First-principles data

r²SCAN predicts that BiPdTeO₆ (space group P3̄1c) has a magnitude of the spin contribution to the palladium magnetic moment in the presence of SOC of 0.55 μB.
r²SCAN gives U₆CN₅ (space group C2/m) a magnitude of the spin contribution to the uranium magnetic moment in the presence of SOC of 1.33 μB.
r²SCAN predicts that GdNiSb2 (space group P4/nmm) has a magnitude of the spin contribution to the gadolinium magnetic moment in the presence of SOC of 7.07 μB.
r²SCAN predicts that KFeTaS3 (space group P21/m) has a magnitude of the spin contribution to the iron magnetic moment in the presence of SOC of 2.61 μB and a magnitude of the spin contribution to the tantalum magnetic moment in the presence of SOC of 0.38 μB.
r2SCAN+rVV10 gives CrTeBr (space group P3m1) a magnitude of the spin contribution to the chromium magnetic moment in the presence of SOC of 3.16 μB, a magnitude of the spin contribution to the tellurium magnetic moment in the presence of SOC of 0.23 μB and a net μ_spin (SOC) of 3.01 μB per formula unit.
r²SCAN gives the lithium scandium protactinium selenide Li₂ScPaSe₄ (space group P2/m) a magnitude of the spin contribution to the scandium magnetic moment in the presence of SOC of 0.23 μB and a magnitude of the spin contribution to the protactinium magnetic moment in the presence of SOC of 1.02 μB.
r2SCAN+U+rVV10 predicts that VO₂Te (space group C2/m) has a magnitude of the spin contribution to the vanadium magnetic moment in the presence of SOC of 0.92 μB and a net μ_spin (SOC) of 1.09 μB per formula unit.
r2SCAN+rVV10 gives the cesium thallium technetium chloride Cs₂TlTcCl₆ (space group Fm3̄m) a magnitude of the spin contribution to the technetium magnetic moment in the presence of SOC of 1.43 μB.
r²SCAN predicts that Hf₂NbIr intermetallic (space group P4/mmm) has a magnitude of the spin contribution to the niobium magnetic moment in the presence of SOC of 0.21 μB.
r²SCAN gives the gadolinium platinum phosphide GdPtP (space group P6̄m2) a magnitude of the spin contribution to the gadolinium magnetic moment in the presence of SOC of 7.06 μB and a net μ_spin (SOC) of 7.20 μB per formula unit.
r²SCAN predicts that CoPt₂Cu intermetallic (space group R3̄m) has a magnitude of the spin contribution to the cobalt magnetic moment in the presence of SOC of 2.10 μB, a magnitude of the spin contribution to the platinum magnetic moment in the presence of SOC of 0.19 μB and a net μ_spin (SOC) of 2.36 μB per formula unit.
r²SCAN predicts that RbCuCrTeSeS (space group P2₁/m) has a magnitude of the spin contribution to the chromium magnetic moment in the presence of SOC of 2.76 μB and a net μ_spin (SOC) of 2.65 μB per formula unit.
r²SCAN gives Gd₂OsIrP₂O₂ (space group P4̄m2) a magnitude of the spin contribution to the gadolinium magnetic moment in the presence of SOC of 6.82 μB.
r2SCAN+rVV10 predicts that Cs₂PuI₂Cl₄ (space group C2/m) has a magnitude of the spin contribution to the plutonium magnetic moment in the presence of SOC of 3.73 μB.
r²SCAN predicts that M'-fergusonite europium orthotantalate has a magnitude of the spin contribution to the europium magnetic moment in the presence of SOC of 5.89 μB.
r²SCAN gives Tl2CeNpO6 (space group Fm-3m) a magnitude of the spin contribution to the neptunium magnetic moment in the presence of SOC of 0.95 μB.
r²SCAN gives MoFe₄Pt₅ intermetallic (space group P4/mmm) a magnitude of the spin contribution to the iron magnetic moment in the presence of SOC of 3.28 μB.
r2SCAN+U+rVV10 predicts that the potassium lead vanadium bromide KPbVBr₆ (space group P3̄1c) has a magnitude of the spin contribution to the vanadium magnetic moment in the presence of SOC of 1.86 μB and a net μ_spin (SOC) of 2.00 μB per formula unit.
r²SCAN predicts that the actinium silver fluoride AcAg₂F₆ (space group C2/m) has a magnitude of the spin contribution to the silver magnetic moment in the presence of SOC of 0.31 μB and a net μ_spin (SOC) of 0.99 μB per formula unit.
r2SCAN+rVV10 predicts that CsGdZnTe3 (space group Cmcm) has a magnitude of the spin contribution to the gadolinium magnetic moment in the presence of SOC of 6.99 μB.
r2SCAN+U predicts that RbPuBrCl₃ (space group C2/m) has a magnitude of the spin contribution to the plutonium magnetic moment in the presence of SOC of 4.54 μB and a net μ_spin (SOC) of 4.85 μB per formula unit.